First-principles data

aktashite (Cu6Hg3As4S12), V_{S} center, site 9b at 0.11 0.34 0.72, in the growth that favours it most / r2SCAN with HSE06 band edges / defect formation energy at the valence band maximum (q = -2): 1.97 eV / defect formation energy at the valence band maximum (q = -3): 3.67 eV / defect formation energy at the valence band maximum (q = -4): 5.21 eV
CuSbF6 in Fm-3m, holes / r2SCAN + SOC (remark: The undoped crystal's own electrons and holes change the coefficient by 10 μV/K or more up to 10²¹ per cm³ at 300 K, up to 10²¹ at 600 K and up to 10²¹ at 900 K, and the second set's often at heavier doping and lower temperature too. Those values, of which some even have their sign reversed, hang on the overlap, and on giving electrons and holes the same relaxation time. r2SCAN can close a real gap. HSE06 gives these bands a gap of 0.42 eV) / thermoelectric power at 300 K and a carrier density of 1e+18 cm⁻³: -14 μV K⁻¹ / thermoelectric power at 300 K and a carrier density of 1e+19 cm⁻³: -13 μV K⁻¹ / thermoelectric power at 300 K and a carrier density of 1e+20 cm⁻³: -4 μV K⁻¹ / thermoelectric power at 300 K and a carrier density of 1e+21 cm⁻³: 67 μV K⁻¹
trigonal LN, Ta_{Li} center / DD-RSH-CAM / E_ZPL (hole capture, initial charge +3): 4.66 eV / relaxation energy E_rel (hole capture, initial charge +3): 0.82 eV / avg. phonon energy (h⁺ capture at q = +3): 99 meV / S (Huang–Rhys, lower bound) for h⁺ capture at q = +3: 8.3 / classical hole capture barrier (q = +3): 4.48 eV / vertical emission energy for radiative hole capture by the +3 state: 3.84 eV
C8H12N2O4S2Zn in P2_1 / r2SCAN+rVV10 / effective mass of electrons: 7.80 mₑ
magnesium cobalt fluoride (MgCoF6) in R-3 / r2SCAN+U / maximum spin moment within an atomic sphere: 0.88 Bohr magnetons
Sn3Ge3Se5Te in P4mm, +1.6% biaxial strain in the (001) plane / r2SCANh / calculated bandgap: 0.72 eV
potassium lead iridium oxide (KPb2IrO6) in Pnnm / r²SCAN / Vzz(K): -5.42 ×10²¹ V/m² / quadrupole asymmetry parameter for potassium: 0.33 / modulus of the potassium nuclear quadrupole coupling e²Qq/h: 7.91 MHz / highest K NQR frequency: 4.02 MHz / Vzz(Pb): -3.21 ×10²¹ V/m²
chalcopyrite cadmium silicon arsenide, +4.5% shear strain between [110] and [001] / B3LYP+SOC / minimum optical phonon frequency ω_min at the Γ point (imaginary modes negative): 55.81 cm-1
barium molybdenum fluoride (Ba2MoF8) in C2/m / r2SCAN+U / valence band effective density of states Nv at 300 K: 9e+20 per cm³ / energy separation to the next valence band of the same spin: 0.30 eV / energy distance to the opposite-spin VBM: 1.84 eV
Mn2Pd5Au intermetallic in Pbam / r²SCAN / μ_0M_s: 0.90 T / spin polarisation P(EF): -33 %
gamma-lead tetragermanate / HSE / calculated direct gap Eg^dir: 5.41 eV / calculated band-gap energy (incl. SOC): 4.91 eV / calculated direct band gap with SOC: 5.04 eV
cooperite (platinum monosulfide), Pr_{Pt} center / r2SCAN with HSE06 band edges (remark: further charges may be stable; 4f levels left out) / trap level Et − Ev (1+/0): 1.63 eV / donor ionization energy (1+/0): 0.02 eV
thallium tin chloride (Tl3SnCl7) in Cm / r2SCAN+rVV10 / calculated direct gap Eg^dir: 2.34 eV / calculated band-gap energy (incl. SOC): 2.27 eV
strontium zinc nitride (SrZn2N2) in P-3m1, at 600 K / r²SCAN / 100 × F_cubic/F_harmonic at classical thermal displacements: 28 / 4ph percentage of the scattering rate of heat-carrying modes: 14 / percentage contribution of tunneling to thermal conductivity: 9
C11H16Cl2N2O2Zn in P-1 / r2SCAN+rVV10 / mean Bader basin volume V_Bader of N: 11.3 Å3 / mean Bader basin volume V_Bader of H: 5.6 Å3 / mean Bader basin volume V_Bader of Zn: 11.3 Å3 / mean Bader basin volume V_Bader of C: 9.3 Å3 / mean Bader basin volume V_Bader of O: 15.2 Å3 / mean Bader basin volume V_Bader of Cl: 32.6 Å3
I41/amd Sn(100) on I4/mcm Ta2Ni(101) / r2SCAN+rVV10 / work of separation: 3.14 J/m^2 / shortest nearest-neighbor distance across the interface: 2.52 angstrom / ΔΦ (Sn relative to Ta2Ni): -0.48 eV
Cs3V4O8(TeO3)2Cl in Pnnm / r2SCAN+U / energy separation to the next valence band of the same spin: 0.00 eV
CdI2-type hafnium disulphide, Ta_{Hf} center, in the growth that favours it most / r2SCAN+rVV10 with HSE06 band edges / defect formation energy at the valence band maximum (q = +1): -0.73 eV / defect formation energy at the valence band maximum (q = 0): 0.66 eV / defect formation energy at the valence band maximum (q = -1): 2.43 eV
Mg2Al2Se4S in P-3m1 / r2SCAN+rVV10 / average vibrational frequency of the magnesium atoms: 226 cm-1 / average vibrational frequency of the aluminum atoms: 311 cm-1 / average vibrational frequency of the selenium atoms: 146 cm-1 / average vibrational frequency of the sulfur atoms: 206 cm-1
Y3Ni2Ir7 intermetallic in R-3m / r²SCAN / Drude plasma energy ħΩ_p: 3.03 eV / rms electron group velocity at EF: 2.58 ×10⁵ m/s / ρ0 × λ: 14.8 ×10⁻¹⁶ Ω m² / lowest plasma frequency ωp: 2.82 eV / largest principal plasma frequency: 3.12 eV / product of resistivity and electron mean free path along the most favourable axis: 13.7 ×10⁻¹⁶ Ω m²
V3Cu intermetallic in Cmmm / r²SCAN / shear modulus: 59.5 GPa / tensile modulus: 161 GPa / Poisson's ratio: 0.35 / D_calc: 7.04 g/cm^3 / bulk modulus of elasticity: 185 GPa / universal elastic anisotropy (AU): 0.64
beryllium cadmium tin phosphide (BeCdSn2P4) in I-4, electrons as charge carriers / r2SCAN + SOC / thermoelectric power at 600 K and a carrier density of 1e+18 cm⁻³: -519 μV K⁻¹ / thermoelectric power at 600 K and a carrier density of 1e+19 cm⁻³: -324 μV K⁻¹ / thermoelectric power at 600 K and a carrier density of 1e+20 cm⁻³: -158 μV K⁻¹ / thermoelectric power at 600 K and a carrier density of 1e+21 cm⁻³: -97 μV K⁻¹
cesium titanium bromide (Cs3TiBr7) in P4/mbm / r2SCAN+rVV10 / minimum Ti–Br interatomic distance: 2.50 angstrom / minimum Cs–Br interatomic distance: 3.58 angstrom
β-MoNi4, -3% biaxial strain in the (001) plane / HISS / D(E) averaged from about 0.2 eV below to about 0.2 eV above EF: 0.592 states/eV per atom / strain energy per atom: 18.13 meV per atom / half-trace of the in-plane stress tensor (compression negative): -9.142 GPa
sodium strontium uranium sulfide (Na2SrUS4) in I-4m2 / r²SCAN / local magnetic moment on U: 1.93 Bohr magnetons
barium iron niobium oxide (Ba3Fe2NbO9) in P-3m1 / r2SCAN+U / Drude plasma energy ħΩ_p: 1.11 eV / rms electron group velocity at EF: 2.47 ×10⁵ m/s / ρ0 × λ: 109 ×10⁻¹⁶ Ω m² / lowest plasma frequency ωp: 0.87 eV / largest principal plasma frequency: 1.21 eV / product of resistivity and electron mean free path along the most favourable axis: 96.0 ×10⁻¹⁶ Ω m²
La4IrAsS2 in P2/m / r2SCAN+rVV10 / As 4s electron count per atom (filled states): 1.4 / centroid of the occupied As 4s PDOS (EF = 0): -10.41 eV / As 4p electron count per atom (filled states): 3.7 / centroid of the occupied As 4p PDOS (EF = 0): -2.40 eV / S 3p electron count per atom (filled states): 4.6 / centroid of the occupied S 3p PDOS (EF = 0): -4.24 eV
SrAsF5 in Pbcm / HSE / calculated direct gap Eg^dir: 6.90 eV / calculated band-gap energy (incl. SOC): 6.83 eV
NiGa2Al6 intermetallic in P-62m / GGA-PBEsol / minimum optical phonon frequency ω_min at the Γ point (imaginary modes negative): 96.45 cm-1
Sr2CuO2Br in R-3m, H_{i} center / r2SCAN with HSE06 band edges / trap level Et − Ev (1+/0): 2.00 eV / donor ionization energy (1+/0): 2.18 eV / acceptor ionization energy (0/1-): 2.75 eV / trap depth Ec − Et (0/1-): 1.43 eV
barium iridium silicide (BaIr2Si2) in Fddd, 193Ir nuclear gamma resonance (NGR) spectrum / r²SCAN / Ir isomer shift relative to Ir metal: 0.40 mm/s
TaV4W intermetallic in F-43m / r²SCAN / density of states at the Fermi energy including spin-orbit interaction: 0.24 per eV per atom / SOC-corrected cohesive energy: 5.73 eV per atom